Calculated properties

Q: What does rev-vdW-DF2 give for PbNiI4 (C2/m) (remark: another spin order may be lower)?
A: The total spin moment is 2.00 μB per formula unit.

Task: estimate the optB86b-vdW result for beta-tin selenide.
Answer: total spin moment 0.00 μB per formula unit

Task: estimate the DFT-r2SCAN result for CALYO (I4mm).
Answer: total spin moment 0.00 μB per formula unit

Task: estimate the r2SCANh result for copper metavanadate (P-1) (remark: the magnetic order is undecided).
Answer: total spin moment 1.00 μB per formula unit

Task: estimate the LDA+U result for Eu$_4$PtPd (C2/m) (remark: another spin order may be lower).
Answer: total spin moment 28.25 μB per formula unit

Q: What does DFT-PBEsol give for MnFeCo$_2$ (Imm2)?
A: The total spin moment is 8.92 μB per formula unit.

Task: estimate the DFT-r2SCAN result for ZrNb6 (R-3m).
Answer: total spin moment 0.00 μB per formula unit

Q: What does DFT-r2SCAN give for Li$_4$Ag$_{11}$Al (I4/mmm)?
A: The total spin moment is 0.00 μB per formula unit.

Task: estimate the r2SCAN+rVV10 result for CsMnP (P4/nmm).
Answer: total spin moment 0.00 μB per formula unit

Q: What does DFT-PBEsol give for CsCl-type TiCo?
A: The total spin moment is 0.70 μB per formula unit.

Task: estimate the DFT-r2SCAN result for YMg$_2$Ni$_9$ (R-3m).
Answer: total spin moment 3.25 μB per formula unit

Q: What does AM05 give for VNiSi (P-62m) (remark: not the ground state)?
A: The total spin moment is 0.31 μB per formula unit.

Task: estimate the r2SCAN+rVV10 result for LiInI$_2$ (R-3m).
Answer: total spin moment 0.00 μB per formula unit

Q: What does r2SCAN+U give for Pu(HSO$_4$)$_2$(SO$_4$) (P-1)?
A: The total spin moment is 4.00 μB per formula unit.

Q: What does DFT-r2SCAN give for Cs$_2$Rb$_2$RhO$_4$ (C2/m)?
A: The total spin moment is 0.00 μB per formula unit.

Task: estimate the DFT-PBEsol result for Ti2Nb3CrN6 (P3m1) (remark: another spin order may be lower).
Answer: total spin moment 2.14 μB per formula unit